1. ZrPtS4 (P2/m), +1% uniaxial strain along [001]: evGW0@r2SCAN calculated smallest direct gap 1.955 eV
2. Y2Rh5P2 (P4/mmm): DFT (r2SCAN) electrons per atom (filled shells, Y 4d) 2.0, band centre from the Fermi level (filled shells, Y 4d) -2.85 eV, electrons per atom (filled shells, Rh 4d) 8.3, band centre from the Fermi level (filled shells, Rh 4d) -2.62 eV, electrons per atom (filled shells, P 3p) 3.4, band centre from the Fermi level (filled shells, P 3p) -5.18 eV
3. cuspidine-type Gd4Ga2O9: DFT (r2SCAN) mean phonon frequency (Gd) 133 cm-1, mean phonon frequency (Ga) 260 cm-1, mean phonon frequency (O) 412 cm-1
4. RuB (P-6m2, no. 187), bismuth-for-ruthenium substitution (Bi_Ru), 1 in 18: optB86b-vdW density of states within about 0.4 eV of the Fermi level 0.345 states/eV per atom
5. CrWF6 (R-3), at 600 K: r2SCAN+U lattice thermal conductivity 4.3 W/(m K), isotopically pure lattice thermal conductivity 4.3 W/(m K), lattice thermal conductivity in 100 nm grains 3.5 W/(m K), lattice thermal diffusivity 1.4 mm²/s, isochoric heat capacity 3.03 MJ/(m³ K), heat capacity weighted anharmonic linewidth percent of frequency 5.1
6. YGaF6(110) (Fm-3m, no. 225), 2 F termination above YGaF2, from the bulk band edges: hybrid DFT (HSE06) surface ionization energy 13.16 eV
7. Sr4Pd2Bi5 (P2/m, no. 10): r2SCAN+rVV10 plasma frequency 2.80 eV, rms Fermi velocity 4.74 ×10⁵ m/s, resistivity times mean free path 35.6 ×10⁻¹⁶ Ω m², lowest plasma frequency 2.42 eV, highest plasma frequency 3.38 eV, resistivity times mean free path along best axis 26.2 ×10⁻¹⁶ Ω m²
8. Sr2Cu3AuAs4 (P-4m2, no. 115): DFT (r2SCAN) colour CIELAB (L*) 67, colour CIELAB (a*) -3, colour CIELAB (b*) -2, colour CIELAB (C*) 4
9. Sr2MnPt3Si4 (P-4m2, no. 115): DFT (r2SCAN) bulk modulus 111 GPa
10. LiLaTh2N4 (Cmcm): DFT (r2SCAN) calculated least direct gap with spin-orbit coupling 1.04 eV
11. Ca2ZrVO6 (C2/m): hybrid DFT (HSE06) sizes of the largest moments within atomic spheres (V) 0.78 μB
12. CdIn2Se3S (P1, no. 1): r2SCAN+rVV10 shifted to the HSE06 gap refractive index at long wavelengths 2.52, electronic permittivity 6.37, refractive index at 589 nm 2.85, birefringence at long wavelengths 0.040, birefringence at 589 nm 0.089, onset of direct absorption at 1 per μm 2.02 eV